Simulation summary

Calculations on delafossite AgFeO2 (#166) with HSE06 yield a cell volume (hexagonal axes, Z = 3) of 149.9 Å³. With r²SCAN, we obtain for ScMgAl4 (F-43m) a cell volume V of 434.2 Å³ and a number of atoms in the cell of 24. With r²SCAN, we obtain for SrRuGa3 (I4mm) a unit-cell volume of 203.8 Å³ and a number of formula units Z of 2. With r²SCAN, we obtain for Mn2RhS4 (#74) a cell volume V (28 atoms) of 513.0 Å³. Calculations on Al6CoNiRh4 (#12) with SOGGA11 yield a unit cell volume of 315.2 Å³, a number of formula units Z of 2 and a volume per atom of 13.13 Å³. Calculations on ordered YSc2.5In0.5N4 (#123) with r²SCAN yield a unit cell volume of 198.8 Å³ and a number of atoms in the cell of 16. Calculations on Eu2SiO4 (P21/m) with r2SCAN+rVV10 yield a cell volume V (14 atoms) of 199.8 Å³. With r2SCAN+rVV10, we obtain for InLaSe3 (#12) a unit-cell volume of 1165 Å³, a number of atoms in the cell of 40 and a volume per atom of 29.12 Å³. Calculations on Nb3Au (Pm-3n) with revPBE yield a unit cell volume (Z = 2) of 145.4 Å³ and a volume per atom of 18.17 Å³. With PET-OMat-S (machine-learned potential), we obtain for CsCl-type LiPd a conventional cell volume of 26.81 Å³, a number of formula units Z of 1 and a volume per atom of 13.41 Å³. Calculations on AgPtTh (#63) with r²SCAN yield a unit-cell volume (12 atoms) of 273.5 Å³. With r2SCAN+rVV10, we obtain for ScSb3Te6 (C2/c) a unit cell volume (Z = 4) of 1332 Å³.